According to r²SCAN+SOC, Nb₄ZnC₂S in P6̄m2, hexagonal has a unit-cell volume of 113.1 Å³ and a number of formula units Z of 1.
At the DFT (PBEsol) level, CsHgF in P4/nmm, tetragonal shows a unit-cell volume of 168.3 Å³ and a number of atoms in the cell of 6.